First-principles data

a learned potential, harmonic, at constant volume, without any electrons' part, on a structure that the potential relaxed and DFT didn't predicts that trigonal Hf2(CN2)N2 in P-3m1 has a harmonic heat capacity at 298 K by a learned potential of 118.3 J/(mol K).
DFT-r2SCAN gives hexagonal TiTaAl in P6_3/mmc an isochoric molar heat capacity at 50 K of 13.2 J/(mol K), an isochoric molar heat capacity at 100 K of 36.3 J/(mol K), an isochoric molar heat capacity at 200 K of 59.4 J/(mol K), an isochoric molar heat capacity at 298 K of 66.9 J/(mol K), an isochoric molar heat capacity at 600 K of 72.6 J/(mol K) and an isochoric molar heat capacity at 1000 K of 74.1 J/(mol K).
PBEsol+DMFT gives orthorhombic RuCoPtPd in Pmmm an electronic heat capacity coefficient of 35.952 mJ/(mol K²).
a learned potential, harmonic, on a structure that the potential relaxed and DFT didn't predicts that tetragonal NiAl8Ge in P4/mmm has an ω_upper/ω_lower of the lowest phonon gap (MLIP, 1 if none) of 1, a ZPE (MLIP) of 36.7 meV/atom and a S_vib (298 K, MLIP) of 295 J/(mol K).
In experiments on AlB2 (P6/mmm), the standard entropy is 34.73 J/(mol K) (298.15 K). PET-OMAD-S (machine-learned potential) gives hexagonal aluminum diboride (AlB2) in P6/mmm a third-law entropy at 298.15 K of 35.52 J/(mol K).
DFT-r2SCAN gives hexagonal Y2CuSi3 in P6/mmm an E_above_hull of 12 meV/atom, a cohesive energy per atom of 5.14 eV/atom, a density of states at the Fermi energy of 0.31 per eV per atom, a band-structure Sommerfeld coefficient γ_band of 4.44 mJ/(mol K²) and a ρ_calc of 4.82 g/cm3.
PBEsol+DMFT predicts that L21 TiFe2Ga (biaxially strained by +1.5% in the (001) plane, cell otherwise fixed) has an electronic heat capacity coefficient of 21.000 mJ/(mol K²).
PBEsol+DMFT gives Co6CdHg2Si3 in Cmmm an electronic heat capacity coefficient of 24.05 mJ/(mol K²).